Simulation summary

r²SCAN+rVV10 gives Sn4AsSe6 (#9) a nearest-neighbour As–Se distance of 2.38 Å and a nearest-neighbour Sn–Se distance of 2.66 Å. r²SCAN predicts that the Cr-Pd-Pt compound CrPd4Pt (#47) has a Pd–Pd nearest-neighbor distance of 2.68 Å, a nearest-neighbour Cr–Pd distance of 2.73 Å and a nearest-neighbour Pd–Pt distance of 2.77 Å. r²SCAN gives the Mo-Rh-Pt compound Mo2RhPt6 (#12) a Pt–Pt nearest-neighbor distance of 2.70 Å, a nearest-neighbour Rh–Pt distance of 2.70 Å and a nearest-neighbour Mo–Pt distance of 2.71 Å. r²SCAN predicts that the Ba-Ir compound BaIr (#194) has an Ir–Ir nearest-neighbor distance of 2.43 Å and a nearest-neighbour Ba–Ir distance of 3.33 Å. r²SCAN gives the Mg-Au-Ga compound Mg6AuGa2 (#189) a nearest-neighbour Mg–Au distance of 2.72 Å and a nearest-neighbour Mg–Ga distance of 2.84 Å. r²SCAN predicts that the sodium manganese vanadium sulfide NaMnVS3 (#2) has a nearest-neighbour Mn–S distance of 2.26 Å, a nearest-neighbour V–S distance of 2.47 Å and a nearest-neighbour Na–S distance of 2.92 Å. r²SCAN predicts that the lutetium titanium germanide LuTiGe (#129) has a nearest-neighbour Ti–Ge distance of 2.75 Å and a nearest-neighbour Lu–Ge distance of 2.91 Å. r²SCAN predicts that TbB3O6 (#15) has a nearest-neighbour B–O distance of 1.33 Å and a nearest-neighbour Tb–O distance of 2.30 Å.